DFT results

LaBiGa2O6 (Imm2, No. 44) was studied in SevenNet-0+D3(BJ) (machine-learned potential), where its cell volume equals 238.1 Å³ and its number of atoms in the cell equals 20.
Within r²SCAN+U, Cs2AgNiF6 (P4/mmm) is found to have a unit cell volume of 161.6 Å³ and a number of atoms in the cell of 10.
AlSn2Bi (P3m1) was studied in r²SCAN+rVV10, where its conventional cell volume equals 2406 Å³, its number of formula units Z equals 18 and its volume per atom equals 33.42 Å³.
Na5H3F2 (C2/m) was studied in GGA-PBEsol, where its cell volume equals 262.4 Å³ and its number of atoms in the cell equals 20.
AuBiS2 (P3m1, No. 156) was studied in GGA-PBEsol, where its unit-cell volume equals 104.1 Å³ and its number of atoms in the cell equals 4.
Zn3GeP2Se2 (Pm, No. 6) was studied in r²SCAN+rVV10, where its cell volume equals 168.7 Å³ and its number of atoms in the cell equals 8.
Nb2TiSiC4 (P3m1, No. 156) was studied in PET-OMat-S (machine-learned potential), where its unit cell volume (8 atoms) equals 105.4 Å³.
Within PBE0+SOC, CdSnGeZnO4 (Pm) is found to have a cell volume V of 118.7 Å³, a number of atoms in the cell of 8 and a volume per atom of 14.84 Å³.
Within GGA-PBE, CrZn2Te3 (Imm2, No. 44) is found to have a conventional cell volume (12 atoms) of 358.5 Å³.
Within HSE06 hybrid DFT, CaTlInBr4 (Cm, No. 8) is found to have a cell volume (14 atoms) of 522.9 Å³.
Zr6InGa (Pm-3, No. 200) was studied in GGA-PBEsol, where its unit cell volume (8 atoms) equals 166.9 Å³.
Cd3In2GeO8 (Cm, No. 8) was studied in DFT-LDA, where its unit-cell volume equals 368.2 Å³ and its number of formula units Z equals 2.
InBi (P4/nmm) was studied in PET-OMat-S (machine-learned potential), where its volume of the conventional unit cell equals 125.7 Å³ and its number of formula units Z equals 2.
YRhSi (P4/nmm) was studied in r2SCAN meta-GGA, where its volume of the conventional unit cell (6 atoms) equals 112.8 Å³.
Within r²SCAN+rVV10, AuGa2AlAs2Te2 (P-4m2, No. 115) is found to have a unit-cell volume (8 atoms) of 208.0 Å³.
Within r2SCAN meta-GGA, Ba3La2Sb4 (P2_1/m, No. 11) is found to have a volume of the conventional unit cell of 1382 Å³ and a number of atoms in the cell of 36.
Hf5TaN6 (P2/m, No. 10) was studied in PET-OMat-S (machine-learned potential), where its unit cell volume (12 atoms) equals 137.8 Å³.
Within HSE06+D3, vacancy-ordered double perovskite Cs2SnBr6 is found to have a cell volume (36 atoms) of 1239 Å³.
Within GGA-PBE, K2Mn2O3 (P4_2/nnm, No. 134) is found to have a cell volume V (14 atoms) of 250.0 Å³.
Within r2SCAN meta-GGA, LaNiAl (P-62m, No. 189) is found to have a cell volume V of 180.6 Å³ and a number of formula units Z of 3.
Tl2HgPuCl6 (R3) was studied in r²SCAN+U, where its unit cell volume (hexagonal axes, Z = 3) equals 1133 Å³.
Within AM05, Sr2TiFeO6 (Fm-3m) (remark: doubtful) is found to have a unit-cell volume of 445.7 Å³ and a number of atoms in the cell of 40.
Ca2ZnCdAsP (Pm, No. 6) was studied in MACE-MPA-0 (machine-learned potential), where its volume of the conventional unit cell equals 289.2 Å³ and its number of atoms in the cell equals 12.
Pb4HgS3Se2 (I4mm) was studied in r2SCAN meta-GGA, where its cell volume (20 atoms) equals 535.1 Å³ and its volume per atom equals 26.75 Å³.